{"compound": "Sc2TaNbGe2", "space_group": "P-4m2", "system": "(001) facet, 22.1 Å thick layer", "method": "LDA", "DOS within ~0.2 eV of EF [states/eV per atom]": 0.914}
{"compound": "Cu", "space_group": "Fm-3m", "method": "WC", "DOS within ~0.2 eV of EF [states/eV per atom]": 0.299, "mean magnitude of the group velocity on the Fermi surface [10⁵ m/s]": 10.88}
{"compound": "Ti3NbAl2N2", "space_group": "P3m1", "method": "PBEsol", "DOS within ~0.2 eV of EF [states/eV per atom]": 0.470}
{"compound": "ScZrZnCd", "space_group": "I4/mmm", "method": "HSE06", "DOS within ~0.2 eV of EF [states/eV per atom]": 0.619}
{"compound": "Mg3Rh4Ga", "space_group": "P4/mmm", "method": "PBEsol", "remark": "doubtful", "DOS within ~0.2 eV of EF [states/eV per atom]": 0.462}
{"compound": "TaAg2Al3", "space_group": "P4mm", "method": "rSCAN", "DOS within ~0.2 eV of EF [states/eV per atom]": 0.415}
{"compound": "fluorite-type PtSn2", "system": "+0.75% equibiaxial strain in (111)", "method": "r2SCAN+SOC", "DOS within ~0.2 eV of EF [states/eV per atom]": 0.320, "mean magnitude of the group velocity on the Fermi surface [10⁵ m/s]": 8.512, "elastic strain energy [meV per atom]": 1.003, "average in-plane stress (tensile positive) [GPa]": 0.964}
{"compound": "CaMg2Hg2", "space_group": "I4/mmm", "method": "MS0", "DOS within ~0.2 eV of EF [states/eV per atom]": 0.490}
{"compound": "Cu2AgSn6", "space_group": "C2/m", "method": "PBEsol", "DOS within ~0.2 eV of EF [states/eV per atom]": 0.385}
{"compound": "TiO", "space_group": "P-62m", "system": "-0.8% equibiaxial strain in (10-10)", "method": "HSE06", "DOS within ~0.2 eV of EF [states/eV per atom]": 0.060, "elastic strain energy [meV per atom]": 2.045, "average in-plane stress (tensile positive) [GPa]": -4.089}
{"compound": "RuRh8", "space_group": "I4/mmm", "system": "(100) facet, 16.0 Å thick layer", "method": "r²SCAN", "DOS within ~0.2 eV of EF [states/eV per atom]": 1.261}
{"compound": "CsCl-type CoSi", "space_group": "Pm-3m", "system": "+0.5% uniaxial strain along [001]", "method": "LDA", "DOS within ~0.2 eV of EF [states/eV per atom]": 0.883, "mean magnitude of the group velocity on the Fermi surface [10⁵ m/s]": 2.621, "spin polarization around the Fermi energy [%]": -52.08, "maximum atom-resolved spin moment [μB]": 0.462, "elastic strain energy [meV per atom]": -0.132, "uniaxial stress (tension positive) [GPa]": -0.427}
{"compound": "La2Ge2Se", "space_group": "R-3m", "system": "applied [0001]–[11-20] shear of +0.75%", "method": "LDA", "DOS within ~0.2 eV of EF [states/eV per atom]": 0.383}
{"compound": "NbMoCu3Al3", "space_group": "Pmm2", "method": "mBEEF", "DOS within ~0.2 eV of EF [states/eV per atom]": 0.550}
{"compound": "CaCu3B", "space_group": "P-6m2", "method": "vdW-DF-C09", "DOS within ~0.2 eV of EF [states/eV per atom]": 0.443}
{"compound": "RhCo", "space_group": "I41/amd", "system": "(110) facet, 6.4 Å thick layer", "method": "r2SCAN+rVV10", "DOS within ~0.2 eV of EF [states/eV per atom]": 0.850, "spin polarization around the Fermi energy [%]": -62.18, "maximum atom-resolved spin moment [μB]": 2.287}